Simulation summary

Q: What does DFT-r2SCAN give for Ba2RuCuGa6 (space group R-3m)?
A: The colour CIELAB (L*) is 79, the colour CIELAB (a*) is -2, the colour CIELAB (b*) is 2 and the colour CIELAB (C*) is 2.